{"formula": "ZnGeO2", "sg": "Pc", "xc": "DFT-r2SCAN", "calculated Eg [eV]": 2.62}
{"formula": "La3Zn2Ge4 (lanthanum zinc germanide)", "sg": "C2/m", "xc": "DFT-r2SCAN", "remark": "metallic, and in good metals electrons carry most of the heat", "Pugh's ductility index (B/G)": 1.67, "longitudinal wave speed cL [km s⁻¹]": 4.39, "vt [km s⁻¹]": 2.54, "Debye velocity [km s⁻¹]": 2.82, "Debye temperature TD [K]": 295, "theoretical minimum κL [W m⁻¹ K⁻¹]": 0.65}
{"formula": "Zr2NiSi2", "sg": "P4/mbm", "xc": "DFT-PBEsol", "minimum optical phonon frequency ω_min at the Γ point (imaginary modes negative) [cm-1]": 95.65, "phonon-limited in-plane resistivity ρab at 300 K [μΩ cm]": 60.10, "e-ph resistivity at 300 K (I ∥ c) [μΩ cm]": 60.66, "λ": 0.323, "electron mean free path at 300 K [nm]": 5.050}
{"formula": "CdBeTe2 (cadmium beryllium telluride)", "sg": "Pna21", "xc": "r²SCAN+rVV10 and r²SCAN", "elastic stiffness constant C44 [GPa]": 20.7, "elastic stiffness constant C55 [GPa]": 19.2, "elastic stiffness constant C66 [GPa]": 24.2}
{"formula": "RuPtO4 (ruthenium platinum oxide)", "sg": "Cmmm", "case": "biaxial ε∥ = -2.4%, (001) plane", "xc": "DFT-r2SCAN", "minimum optical phonon frequency ω_min at the Γ point (imaginary modes negative) [cm-1]": 57.37}
{"formula": "MgGa2O4 (magnesium gallium oxide)", "sg": "R3m", "lab value": "MgGa2O4 (spinel, Fd-3m): bulk modulus = 192 GPa (single crystal, 298 K, calculated from measured stiffnesses)", "xc": "DFT-r2SCAN", "bandgap pressure coefficient αP [meV/GPa]": 42.1, "calculated derivative of the band gap with respect to ln V [eV]": -7.88, "calculated hydrostatic deformation potential of the lowest direct gap (dE/d ln V) [eV]": -7.88, "bulk modulus B [GPa]": 187}
{"formula": "EuMn2P2 (europium manganese phosphide)", "sg": "P-3m1", "xc": "DFT-r2SCAN", "maximum spin moment within an atomic sphere [μ_B]": 6.69}
{"formula": "Sc2Mg2Ag2AuIn", "sg": "P-4m2", "xc": "DFT-r2SCAN", "atomic volume [Å3/atom]": 19.4}